DFT results

hexagonal Re<sub>3</sub>N [P-6m2] by PBEsol with spin–orbit coupling => a-axis plasma energy 5.6 eV, Drude plasma energy ħω_p in the c direction 6.9 eV
MoCoB [Pnma] by DFT-r2SCAN => a-axis plasma energy 1.6 eV, ħω_p,b 2.2 eV, Drude plasma energy ħω_p in the c direction 1.8 eV
hexagonal YPdSn [P-62m] by PBEsol with spin–orbit coupling => Drude plasma frequency 2.9 eV, ⟨v_F²⟩^(1/2) 0.43 ×10⁶ m/s, total density of states at E<sub>F</sub> (spin up + spin down) 0.36 per eV per atom, dimensionless electron–phonon coupling (EPC) strength λ 0.21, transport EPC parameter 0.24, phonon energy at 50% of the integrated transport EPC strength λ<sub>tr</sub> 12 meV
orthorhombic DyOsB<sub>2</sub> [Pnma] by DFT-r2SCAN => Drude plasma frequency 1.9 eV, ⟨v_F²⟩^(1/2) 0.22 ×10⁶ m/s, electron–phonon coupling-weighted log-average phonon energy ħω_log 24 meV, coupling-weighted RMS phonon energy 38 meV, λ⟨ω²⟩ 900 meV², energy below which phonons contribute 50% of the EPC constant λ 17 meV